Computed values

Formula & Symmetry & Case & Functional & Remark & Result \\
\hline
MgCd₃Te₄ & P-43m & (100) surface plane & DFT (r2SCAN) & on (100), nearest to Cd and Te & dissociative adsorption barrier of gas-phase H₂ (r2SCAN) 1.457 eV; r2SCAN dissociative adsorption energy of H₂ (adjacent fragments) 1.07 eV; r2SCAN TS energy for H₂ dissociation relative to the gas-phase molecule and clean surface 1.46 eV \\
Sc5Ge2S3 & I4/mmm & (110) surface & DFT (r2SCAN) & on (110), next to Ge and Sc & dissociative adsorption barrier of gas-phase H₂ (r2SCAN) 0.49 eV; activation barrier Ea for H₂(ads) dissociation calculated with the r2SCAN functional 0.72 eV; r2SCAN TS energy for H₂ dissociation relative to the gas-phase molecule and clean surface 0.49 eV; r2SCAN dissociative adsorption energy of H₂ (adjacent fragments) 0.43 eV \\